Simulation summary

formula	symmetry	system	theory	result
monoclinic CsTlGeOS$_{2}$	C2/m, No. 12	-	r2SCAN+rVV10 shifted to the HSE06 gap	refractive index at 589 nm for light polarized along b 2.14; refractive index at 589 nm approximately along c* 2.21; index of refraction at 4° to the a-axis for a wavelength of 589 nm 2.31
Li3Mn2TiSe6	C2/m	-	DFT-r2SCAN	magnetic moment 0.75 μB per atom
Ba3In2P4	C2/c	O on P's site, site 8f at 0.16 0.09 0.57	r2SCAN+rVV10 with HSE06 band edges	number of unpaired electrons per defect of charge +1 0.00; number of unpaired electrons per defect of charge 0 1; number of unpaired electrons per defect of charge -1 0.00
AuAsP2O8	C2/m	-	r2SCAN shifted to the HSE06 gap with spin–orbit coupling	photon energy at which the direct absorption coefficient reaches 1 μm⁻¹ 2.94 eV; theoretical absorption onset relative to the band gap 0.21 eV; photon energy at which the direct absorption coefficient reaches 10 μm⁻¹ 5.93 eV; α$_{dir}$(589 nm) 0.00 per μm; photovoltaic efficiency limit of a 0.5 μm film from direct optical transitions 5.0 %
orthorhombic Mo$_{4}$Fe$_{2}$Si$_{5}$ (molybdenum iron silicide)	Ibam, No. 72	-	DFT-r2SCAN	magnetic moment 0.00 μB per atom
L12 YPt3	Pm-3m	-	PBEsol with spin–orbit coupling	transition temperature T$_{c}$ calculated with μ* set to 0.10 0.00 K; transition temperature T$_{c}$ calculated with μ* set to 0.16 0.00 K
orthorhombic La-Pd-Ga compound La$_{2}$Pd$_{9}$Ga	Cmmm, No. 65	-	DFT-r2SCAN	Pd–Ga nearest-neighbor distance 2.63 Å; NN Pd–Pd separation 2.63 Å; La–Pd nearest-neighbor distance 3.05 Å
orthorhombic Ca-Cu-Zn compound CaCuZn$_{4}$	Pmma, No. 51	-	DFT-r2SCAN	width of the hyperbolic frequency range 0.00 eV; average interband contribution to Im(ε) in the 800–2500 nm range 45
monoclinic InTaO$_{3}$ (indium tantalum oxide)	C2/m, No. 12	-	DFT-r2SCAN	phonon frequency ω of the mode with the highest Raman intensity 746 cm-1; percentage of the total Raman spectral area in the strongest line 20; Raman scattering efficiency of the most intense mode 570 ×10⁻⁹ per cm per sr; Raman efficiency summed over all modes 2800 ×10⁻⁹ per cm per sr; Tr(ε$_{∞}$)/3 5.39
Sr2YAlAg2Se6	Cm	-	DFT-PBEsol	⟨d$_{NN}$⟩ (Al site, 6-fold coordination) 2.629 Å
cubic Mg-Y-Ni compound MgYNi$_{4}$	F$\bar{4}$3m, No. 216	-	PBEsol+DMFT	largest long-lived d-shell local moment in the paramagnetic state 0.105 Bohr magnetons; maximum equal-time d-shell moment 0.993 Bohr magnetons; QP mass enhancement 1.532
tetragonal Sc-Mg-Pd-Au compound Sc$_{5}$Mg$_{2}$Pd$_{2}$Au	P4/mbm, No. 127	-	DFT-r2SCAN	Sc–Pd nearest-neighbor distance 2.67 Å; Sc–Au nearest-neighbor distance 2.89 Å; Mg–Pd nearest-neighbor distance 3.09 Å